Computed values

| formula | space group | functional | bulk modulus B [GPa] |
|---|---|---|---|
| PtTlPb | P4/mbm | r2SCAN+rVV10 | 85 |
| Cd₆S₅Se | P31m | DFT (PBEsol) | 60 |
| KAg₅Te₂Se | P4₂/mnm | r2SCAN+rVV10 | 38 |
| RbNaPH | P3m1 | MACE-MPA-0 (machine-learned potential) | 18 |
| Ru2TaSi | I4/mmm | r2SCAN meta-GGA | 275 |
| Sc2Zr8O19 | P-4m2 | r2SCAN meta-GGA | 206 |
| CrRh₆Ga | P4/mmm | r2SCAN meta-GGA | 239 |
| SrIr₂GaSi | I4mm | r2SCAN meta-GGA | 106 |